Calculated properties

| Formula | Symmetry | Method | Result | measured |
|---|---|---|---|---|
| Y2(CO3)2(C2O4)·2H2O | #63 | r2SCAN+rVV10 | E_above_hull 4 meV atom⁻¹; cohesive energy 5.72 eV atom⁻¹; density ρ 2.54 g/cm3 | - |
| K2PtF8 | #12 | DFT (r2SCAN) | E_above_hull 37 meV atom⁻¹; cohesive energy 3.24 eV atom⁻¹; density ρ 3.58 g/cm3; spin-orbit-corrected formation energy per atom -1.960 eV atom⁻¹ | - |
| AgCoF5 | #12 | r2SCAN+U | E_above_hull 8 meV atom⁻¹; density ρ 4.39 g/cm3 | - |
| RbZn4As3 | #166 | DFT (r2SCAN) | E_above_hull 20 meV atom⁻¹; cohesive energy 2.28 eV atom⁻¹; density ρ 5.26 g/cm3 | - |
| Ba2HfS4 | #139 | r2SCAN+rVV10 | E_above_hull 1 meV atom⁻¹; cohesive energy 5.61 eV atom⁻¹; density ρ 5.06 g/cm3; spin-orbit-corrected formation energy per atom -2.259 eV atom⁻¹ | - |
| TiF4 | #15 | r2SCAN+rVV10 | E_above_hull 28 meV atom⁻¹; cohesive energy 5.32 eV atom⁻¹; density ρ 3.23 g/cm3 | TiF4 (Pnma): cohesive energy = 5.06 eV per atom (heats of formation), density = 2.798 g/cm³ (293.7 K) |
| TlS2O6F2 | #147 | r2SCAN+rVV10 | E_above_hull 52 meV atom⁻¹; cohesive energy 3.94 eV atom⁻¹; density ρ 3.92 g/cm3; spin-orbit-corrected formation energy per atom -1.432 eV atom⁻¹ | - |
| Sn2Te5 | #12 | r2SCAN+rVV10 | E_above_hull 74 meV atom⁻¹; cohesive energy 2.87 eV atom⁻¹; density ρ 5.93 g/cm3; spin-orbit-corrected formation energy per atom -0.087 eV atom⁻¹ | - |